Computed values

| Crystal | Symmetry | Method | Remark | Pugh ratio (K/G) | Longitudinal elastic wave velocity (vl) [km s⁻¹] | Transverse sound velocity [km s⁻¹] | vm [km s⁻¹] | Debye temp. [K] | Amorphous limit of the lattice thermal conductivity [W/m-K] |
|---|---|---|---|---|---|---|---|---|---|
| ZrIrCu4 | F-43m | DFT (r2SCAN) | metallic, and in good metals electrons carry most of the heat | 2.64 | 5.10 | 2.56 | 2.87 | 361 | 1.0 |
| Y5GaSi2 | I4/mcm | DFT (r2SCAN) | metallic, and in good metals electrons carry most of the heat | 1.52 | 5.01 | 2.97 | 3.29 | 335 | 0.71 |
| aramayoite (Ag₃BiSb₂S₆) | - | DFT (r2SCAN) | - | 2.61 | 3.21 | 1.61 | 1.81 | 189 | 0.44 |
| BaSb₂P | C2/m | r2SCAN+rVV10 | - | 1.86 | 3.43 | 1.92 | 2.14 | 201 | 0.40 |
| intermetallic FeCoAl₂ | P4/mmm | DFT (r2SCAN) | metallic, and in good metals electrons carry most of the heat | 1.44 | 7.10 | 4.27 | 4.72 | 615 | 1.7 |
| praseodymium orthotantalate (PrTaO₄) | P2₁/c | DFT (r2SCAN) | - | 3.12 | 5.19 | 2.46 | 2.77 | 346 | 0.99 |
| NiPtHfO₆ (nickel platinum hafnium oxide) | P4₂nm | r2SCAN+U | - | 2.29 | 5.57 | 2.93 | 3.27 | 435 | 1.3 |
| Na2MgSiO4 | Pna21 | DFT (r2SCAN) | - | 2.25 | 6.86 | 3.62 | 4.05 | 518 | 1.4 |